Crystal  Space group  Method  Result
BeAl6O10  P21/c  HSE06  cell volume V 1174 Å³; number of formula units Z 8
lanthanum magnesium germanide (LaMg₄Ge₃)  P4/mmm  MS1  volume of the conventional unit cell 175.7 Å³; number of formula units Z 1
Cu₂TeI₆  R-3  r2SCAN+rVV10  unit-cell volume (hexagonal axes, 27 atoms) 942.2 Å³
Sc2SiO5  Pnnm  HSEsol  volume of the unit cell (Z = 4) 425.9 Å³
cubic barium titanate  -  r²SCAN  unit cell volume 63.71 Å³; number of atoms in the cell 5; volume per atom 12.74 Å³
MgZnIn4Si2N8  Amm2  SevenNet-l3i5 (machine-learned potential)  unit-cell volume 423.8 Å³; number of formula units Z 2; volume per atom 13.24 Å³
Na2TlPSe4  I-42m  LDA  cell volume V 413.3 Å³; number of formula units Z 2
Mo2Al3  I4/mmm  GGA-PBEsol  unit cell volume 151.3 Å³; number of atoms in the cell 10
lithium ruthenium arsenide (LiRuAs)  P4/nmm  r²SCAN  unit cell volume (Z = 2) 98.40 Å³; volume per atom 16.40 Å³
FeWN2  P-6m2  GGA-PBEsol  volume of the conventional unit cell 74.38 Å³; number of atoms in the cell 8
D03 Fe3Co  Fm-3m  GGA-PBEsol  unit-cell volume (Z = 4) 175.5 Å³
perovskite LuGaO₃  -  r²SCAN  conventional cell volume 213.2 Å³; number of formula units Z 4
SrAu2Zn2  P4/nmm  N12  volume of the unit cell (Z = 2) 211.3 Å³
Zr₄C₂PO  R-3m  r²SCAN  cell volume V (hexagonal axes) 340.0 Å³; number of formula units Z 3; volume per atom 14.17 Å³
Sr-Ag-Tl compound SrAg₂Tl  Cmcm  r²SCAN  unit cell volume 408.3 Å³; number of atoms in the cell 16
cadmium mercury selenide (CdHgSe₂)  Cm  r²SCAN  volume of the conventional unit cell 467.5 Å³; number of formula units Z 4
CsK3Au2P2  Pm  r²SCAN  conventional cell volume 240.8 Å³; number of formula units Z 1
Eu-Pd-In compound Eu₃Pd₄In₄  I-43m  GGA-PBEsol  unit cell volume 528.5 Å³; number of formula units Z 2; volume per atom 24.02 Å³
copper zinc lead selenide (Cu₂ZnPbSe₄)  I-4  r²SCAN  unit-cell volume (16 atoms) 382.6 Å³
sodium bismuth telluride (Na₅BiTe₄)  Immm  r2SCAN+rVV10  volume of the unit cell 674.4 Å³; number of formula units Z 2
ZnV2O6  C2  GGA-PBEsol  cell volume 235.3 Å³; number of atoms in the cell 18
Ge₅C  I-4m2  GFN1-xTB (tight binding)  cell volume V (Z = 2) 242.7 Å³
TiMoCo2  Cmmm  PET-OMat-S (machine-learned potential)  unit-cell volume 103.6 Å³; number of formula units Z 2; volume per atom 12.95 Å³
zirconium ruthenium boride (ZrRuB)  Pmma  r²SCAN  unit-cell volume (18 atoms) 238.7 Å³
calcium copper arsenide (CaCuAs)  P4/nmm  r²SCAN  unit-cell volume (6 atoms) 116.3 Å³
La-Rh-Ni-Al compound LaRhNiAl₂  P4/nmm  MACE-MPA-0 (machine-learned potential)  volume of the conventional unit cell 182.9 Å³; number of atoms in the cell 10
HfZrPd12In2  I4/mmm  r²SCAN  volume of the unit cell (32 atoms) 510.2 Å³
GaAl₃P₂Sb₂  P-4m2  PET-OMat-S (machine-learned potential)  volume of the conventional unit cell (8 atoms) 200.7 Å³
sodium silver tin oxide (Na₃AgSn₂O₆)  C2/m  HSE06  unit cell volume 299.5 Å³; number of atoms in the cell 24
CuBeTe2  R3m  optB86b-vdW  volume of the unit cell (hexagonal axes, Z = 3) 284.0 Å³
MgZnGe₃Te₅  R3m  r2SCAN+rVV10  conventional cell volume (hexagonal axes, 30 atoms) 859.5 Å³
face-centered cubic cadmium  -  PET-OMat-S (machine-learned potential)  unit cell volume 90.64 Å³; number of atoms in the cell 4